DFT results

Ta2NiAl3 [R-3m] | GGA-PBEsol | elastic constant C33: 372.9 GPa | elastic constant C44: 126.3 GPa | Drude plasma energy (mean over directions): 3.467 eV | Drude plasma energy (in the basal plane): 3.290 eV | Drude plasma energy (along c): 3.797 eV | resistivity times mean free path, ρλ (mean over directions): 15.85 10⁻¹⁶ Ω m²
HfTa2Pt2S10 [P-1, No. 2], neutral native Pt interstitial, 30-atom supercell | HSE06+D3(BJ) | density of states within about 0.4 eV of the Fermi level: 0.239 states/eV per atom
Cs3KNp2Te6 [C2/m, No. 12] | r2SCAN+rVV10 | cohesive energy: 3.63 eV/atom | density: 5.58 g/cm³ | formation energy with spin-orbit coupling: -1.276 eV/atom
monolayer WS2–MgO0.86N0.1 interface | dielectric-dependent PBE0 (remark: a learned potential made the glass; this method failed its lab check) | calculated insulator gap: 4.185 eV